Computed values

PbAgRb2Cl6 (P21/c) by r2SCAN+rVV10 → plasma frequency 2.11 eV, rms Fermi velocity 5.67 ×10⁵ m/s, resistivity times mean free path 64.1 ×10⁻¹⁶ Ω m², lowest plasma frequency 1.91 eV, highest plasma frequency 2.32 eV, resistivity times mean free path along best axis 57.1 ×10⁻¹⁶ Ω m²
La3Pt4Ga2 (C2/m) by DFT-r2SCAN → plasma frequency 3.42 eV, rms Fermi velocity 3.55 ×10⁵ m/s, resistivity times mean free path 16.4 ×10⁻¹⁶ Ω m², lowest plasma frequency 2.70 eV, highest plasma frequency 4.04 eV, resistivity times mean free path along best axis 12.8 ×10⁻¹⁶ Ω m²